Calculations on monoclinic C₄O₂S₄ in P2₁/c with r2SCAN+rVV10 yield a self-trapped hole level depth of 0.27 eV and a self-trapping energy E_ST of a hole of 0.085 eV.